Calculated properties

formula  method  remark  static dielectric constant
glassy silicon aluminum oxynitride (Al/(Si+Al) = 0.18, N/(N+O) = 0.74)  r²SCAN  a learned potential made the glass  7.688
amorphous Hf74Si18Al8 oxide  r²SCAN  a learned potential made the glass  13.294
amorphous Al31Ti30Hf28Sr11 oxide  r²SCAN  a learned potential made the glass  16.886
amorphous Hf84Si16 oxide  r²SCAN  a learned potential made the glass  14.947
amorphous In68W17Zn15 oxide  r²SCAN  a learned potential made the glass  16.6
glassy B0.62Si0.22Zn0.16O1.53  r²SCAN  a learned potential made the glass  4.564
glassy Si0.69B0.31O1.84  r²SCAN  a learned potential made the glass  3.66
glassy Al0.45B0.25Ba0.21Si0.09O1.44  r²SCAN  a learned potential made the glass  8.382
glassy Al0.79Si0.16Ti0.05O1.6  r²SCAN  a learned potential made the glass  8.594
glassy Hf0.59Si0.23Ta0.11La0.07O2.02  r²SCAN  a learned potential made the glass  14.377
glassy Zr0.86Sc0.14O1.93  r²SCAN  a learned potential made the glass  23.251
glassy Zr0.8Te0.2O2  r²SCAN  a learned potential made the glass  24.392